At the r2SCAN+rVV10 level, Ba4Ga2Te2S5 in P4/mbm shows a √⟨u²⟩ per Cartesian component for Ba at 0 K of 0.040 Å, a √⟨u²⟩ per Cartesian component for Ga at 0 K of 0.044 Å, a √⟨u²⟩ per Cartesian component for Te at 0 K of 0.040 Å and a √⟨u²⟩ per Cartesian component for S at 0 K of 0.056 Å. At the r²SCAN level, CsAlO₂ in Fd-3m, no. 227 shows a √⟨u²⟩ per Cartesian component for Cs at 0 K of 0.046 Å, a √⟨u²⟩ per Cartesian component for Al at 0 K of 0.043 Å and a √⟨u²⟩ per Cartesian component for O at 0 K of 0.068 Å. At the r2SCAN+rVV10 level, Sr₂AuP in P2₁/m, no. 11 shows a √⟨u²⟩ per Cartesian component for Sr at 0 K of 0.044 Å, a √⟨u²⟩ per Cartesian component for Au at 0 K of 0.040 Å and a √⟨u²⟩ per Cartesian component for P at 0 K of 0.057 Å. At the r2SCAN+rVV10 level, Ca2SnS4 in Pnma shows a √⟨u²⟩ per Cartesian component for Ca at 0 K of 0.055 Å, a √⟨u²⟩ per Cartesian component for Sn at 0 K of 0.040 Å and a √⟨u²⟩ per Cartesian component for S at 0 K of 0.056 Å. According to r2SCAN+U, MgCo₂V₂O₈ in C2/m, no. 12 has a √⟨u²⟩ per Cartesian component for Mg at 0 K of 0.052 Å, a √⟨u²⟩ per Cartesian component for Co at 0 K of 0.042 Å, a √⟨u²⟩ per Cartesian component for V at 0 K of 0.037 Å and a √⟨u²⟩ per Cartesian component for O at 0 K of 0.056 Å. According to r²SCAN, AgAsTeO₆ in P-31c, no. 163 has a √⟨u²⟩ per Cartesian component for Ag at 0 K of 0.047 Å, a √⟨u²⟩ per Cartesian component for As at 0 K of 0.035 Å, a √⟨u²⟩ per Cartesian component for Te at 0 K of 0.031 Å and a √⟨u²⟩ per Cartesian component for O at 0 K of 0.055 Å. According to r²SCAN, ZrVP in Pnma has a √⟨u²⟩ per Cartesian component for Zr at 0 K of 0.032 Å, a √⟨u²⟩ per Cartesian component for V at 0 K of 0.038 Å and a √⟨u²⟩ per Cartesian component for P at 0 K of 0.043 Å. According to r2SCAN+rVV10, KLaGeS₄ in P2₁, no. 4 has a √⟨u²⟩ per Cartesian component for K at 0 K of 0.070 Å, a √⟨u²⟩ per Cartesian component for La at 0 K of 0.040 Å, a √⟨u²⟩ per Cartesian component for Ge at 0 K of 0.043 Å and a √⟨u²⟩ per Cartesian component for S at 0 K of 0.057 Å.